Calculated properties

Q: What does r²SCAN with HSE06 band edges give for a Ti vacancy defect in tetragonal Nd₂Ti₂O₅S₂ (I4/mmm) (in the growth that favours it most)?
A: The formation energy in the 0 charge state with the Fermi level at the valence band maximum is 6.33 eV and the formation energy in the -4 charge state with the Fermi level at the valence band maximum is 7.63 eV.

Task: estimate the r²SCAN+rVV10 with HSE06 band edges result for a Te-on-S antisite in rhombohedral Sb₂Te₂S (R3̄m) (in the growth that favours it most).
Answer: formation energy in the 0 charge state with the Fermi level at the valence band maximum 0.30 eV

Q: What does r²SCAN with HSE06 band edges give for a Sn self-interstitial in ordered inverse spinel Zn₂SnO₄ (P4₁22) (in the growth that favours it most)?
A: The formation energy in the +4 charge state with the Fermi level at the valence band maximum is -7.08 eV, the formation energy in the +1 charge state with the Fermi level at the valence band maximum is 1.94 eV and the formation energy in the 0 charge state with the Fermi level at the valence band maximum is 5.17 eV.

Task: estimate the r²SCAN with HSE06 band edges result for a Ba vacancy defect in rhombohedral BaZn₃V₂O₈(OH)₂ (R3̄m) (in the growth that favours it most) (remark: By its imaginary polar vibration the perfect crystal would distort at 0 K, and these numbers are for the undistorted form).
Answer: formation energy in the +2 charge state with the Fermi level at the valence band maximum 2.13 eV, formation energy in the +1 charge state with the Fermi level at the valence band maximum 2.42 eV and formation energy in the -2 charge state with the Fermi level at the valence band maximum 5.43 eV